We ran r2SCAN meta-GGA on In6Ga8Sn (R-3) and found that its R at λ = 450 nm is 75 %, its R at λ = 550 nm is 80 %, its R at λ = 633 nm is 81 % and its R at λ = 650 nm is 80 %.

We ran r2SCAN meta-GGA on Mg2 Pd3 Sr1 (P6/mmm) and found that its R at λ = 450 nm is 56 %, its R at λ = 550 nm is 56 %, its R at λ = 633 nm is 70 % and its R at λ = 650 nm is 72 %.

We ran r2SCAN meta-GGA on As2 La1 Pd4 (Cmmm) and found that its R at λ = 450 nm is 47 %, its R at λ = 550 nm is 46 %, its R at λ = 633 nm is 50 % and its R at λ = 650 nm is 50 %.

When Se2 Ta3 Te4 (C2/m) is calculated with r²SCAN+rVV10, the R at λ = 450 nm is 33 %, the R at λ = 550 nm is 40 %, the R at λ = 633 nm is 40 % and the R at λ = 650 nm is 41 %.

When As3 Ge1 La2 Pt4 (P-4m2) is calculated with r2SCAN meta-GGA, the R at λ = 450 nm is 45 %, the R at λ = 550 nm is 47 %, the R at λ = 633 nm is 45 % and the R at λ = 650 nm is 45 %.

We ran r²SCAN+rVV10 on Er1 Sb1 (Pm-3m) and found that its R at λ = 450 nm is 42 %, its R at λ = 550 nm is 37 %, its R at λ = 633 nm is 25 % and its R at λ = 650 nm is 25 %.

We ran r2SCAN meta-GGA on Ga1 Mg2 Rh2 (P4/mbm) and found that its R at λ = 450 nm is 49 %, its R at λ = 550 nm is 53 %, its R at λ = 633 nm is 52 % and its R at λ = 650 nm is 53 %.

We ran r²SCAN+rVV10 on Ba1 Bi1 Rh1 Sb1 (Cmcm) and found that its R at λ = 450 nm is 41 %, its R at λ = 550 nm is 48 %, its R at λ = 633 nm is 46 % and its R at λ = 650 nm is 46 %.

When Cu1 Ir1 Ti1 Zn1 (I-4m2) is calculated with r2SCAN meta-GGA, the R at λ = 450 nm is 51 %, the R at λ = 550 nm is 58 %, the R at λ = 633 nm is 56 % and the R at λ = 650 nm is 57 %.

We ran r2SCAN meta-GGA on Ca2 Cu1 Zn1 (P4/mmm) and found that its R at λ = 450 nm is 43 %, its R at λ = 550 nm is 44 %, its R at λ = 633 nm is 53 % and its R at λ = 650 nm is 56 %.

When Ga3 In6 Sn1 (R32) is calculated with r2SCAN meta-GGA, the R at λ = 450 nm is 86 %, the R at λ = 550 nm is 83 %, the R at λ = 633 nm is 84 % and the R at λ = 650 nm is 84 %.

We ran r2SCAN meta-GGA on Ir1 Mo2 Pt1 (Pmm2) and found that its R at λ = 450 nm is 61 %, its R at λ = 550 nm is 59 %, its R at λ = 633 nm is 56 % and its R at λ = 650 nm is 55 %.

We ran r2SCAN meta-GGA on Fr1 In1 Pb1 (P4/nmm) and found that its R at λ = 450 nm is 48 %, its R at λ = 550 nm is 47 %, its R at λ = 633 nm is 47 % and its R at λ = 650 nm is 48 %.

When Ir4 Mg3 W1 (P4/mmm) is calculated with r2SCAN meta-GGA, the R at λ = 450 nm is 55 %, the R at λ = 550 nm is 52 %, the R at λ = 633 nm is 51 % and the R at λ = 650 nm is 51 %.

When In2 La8 Zn1 (C2/m) is calculated with r2SCAN meta-GGA, the R at λ = 450 nm is 65 %, the R at λ = 550 nm is 63 %, the R at λ = 633 nm is 64 % and the R at λ = 650 nm is 64 %.

When La2AuAl7 (P-4m2) is calculated with r2SCAN meta-GGA, the R at λ = 450 nm is 57 %, the R at λ = 550 nm is 63 %, the R at λ = 633 nm is 63 % and the R at λ = 650 nm is 63 %.